Computed values

formula & space group & theory & result \\
\hline
bertrandite Be$_{4}$Si$_{2}$O$_{7}$(OH)$_{2}$ & - & LDA & conventional cell volume 577.3 Å³; number of formula units Z 4 \\
Pb2CdS2Se & P3m1 & PET-MAD-S 1.6 (machine-learned potential) & unit cell volume 151.9 Å³; number of formula units Z 1; volume per atom 25.32 Å³ \\
anatase (titanium dioxide) & - & SevenNet-l3i5 (machine-learned potential) & cell volume (Z = 4) 140.8 Å³ \\
P$_{2}$Se & No. 11 & r2SCAN+rVV10 & cell volume V 127.6 Å³; number of formula units Z 2 \\